Calculations on cubic HfFeCoIn (F-43m, cubic) with r2SCAN yield a theoretical density of 10.9 g/cm^3.
Calculations on tetragonal CoPd3 (P4/nmm, tetragonal) with BEEF-vdW yield an average DOS within approximately ±0.2 eV of the Fermi level of 1.363 states/eV per atom and a degree of spin polarisation around EF of -36.38 %.
Calculations on CdAlSbS (Cc) with r²SCAN+rVV10 yield a computed energy gap of 1.3 eV.
Calculations on ZrRhIrIn (I-4m2) with r2SCAN yield an interband ε2 at 0.5 eV of 18, an interband ε2 at 0.75 eV of 14, an interband ε2 at 1 eV of 15, an interband ε2 at 1.25 eV of 16, an interband ε2 at 1.5 eV of 16 and an interband ε2 at 2 eV of 24.
With r2SCAN, we obtain for Ca2MgPd3As4 (P-4m2) a real part of the dielectric function at 633 nm of -1.0 and a dielectric loss factor ε″ at 633 nm wavelength of 6.0.
Calculations on orthorhombic BaCaMgSbP (Cmc2_1, orthorhombic) with r²SCAN+SOC (remark: The undoped crystal's own electrons and holes change the coefficient by 10 μV/K or more up to 10¹⁸ per cm³ at 900 K, and the second set's often at heavier doping and lower temperature too. Those values hang on the gap, and on giving electrons and holes the same relaxation time. r2SCAN usually makes a gap too narrow. HSE06 gives these bands a gap of 1.19 eV) yield a σa/τ (undoped, 600 K) of 0.00087 ×10¹⁸ per Ω m s, a σa/τ (undoped, 900 K) of 0.036 ×10¹⁸ per Ω m s, an undoped electrical conductivity over relaxation time along the b axis at 600 K of 0.00013 ×10¹⁸ per Ω m s, an undoped electrical conductivity over relaxation time along the b axis at 900 K of 0.0050 ×10¹⁸ per Ω m s, a relaxation-time-normalized electrical conductivity of the undoped crystal parallel to the c axis at 600 K of 0.00026 ×10¹⁸ per Ω m s and a relaxation-time-normalized electrical conductivity of the undoped crystal parallel to the c axis at 900 K of 0.011 ×10¹⁸ per Ω m s.
Calculations on K3GaSiO5 (Pna21) with r2SCAN yield a cell volume per atom of 16 Å^3/atom.
With r²SCAN+U+rVV10, we obtain for cubic Cs2TlCrI6 (Fm-3m, cubic) a cell volume per atom of 43 Å^3/atom.